Simulation summary

r2SCAN+rVV10 gives triclinic (ClO$_{2}$F)(ClF) in P1 a density ρ of 2.29 g/cc and an E$_{coh}$ of 2.04 eV atom⁻¹.